DFT results

Q: What does r²SCAN+D3(BJ) give for LaInO3 [No. 167]?
A: The unit-cell volume (hexagonal axes) is 418.5 Å³, the number of atoms in the cell is 30 and the volume per atom is 13.95 Å³.

Task: estimate the r²SCAN+D3(BJ)-ATM result for Ti6N5 [No. 12].
Answer: volume of the conventional unit cell 225.1 Å³ and number of atoms in the cell 22

Task: estimate the GGA-PBE result for Fe [I4/mmm].
Answer: volume of the unit cell 21.84 Å³ and number of atoms in the cell 2

Task: estimate the SevenNet-l3i5 (machine-learned potential) result for MnFeCo2P2 [No. 31].
Answer: cell volume (12 atoms) 132.5 Å³

Q: What does LAK give for ZrCu2Sn [No. 194]?
A: The volume of the conventional unit cell (8 atoms) is 141.0 Å³.

Q: What does HSE give for BaLaBS4 [C2/m]?
A: The cell volume (28 atoms) is 686.1 Å³.

Task: estimate the PET-OMat-S (machine-learned potential) result for In2AlN3 [P3m1].
Answer: unit cell volume 85.21 Å³ and number of atoms in the cell 6

Q: What does r²SCAN give for Ga2BiP [No. 122]?
A: The unit cell volume is 405.3 Å³, the number of atoms in the cell is 16 and the volume per atom is 25.33 Å³.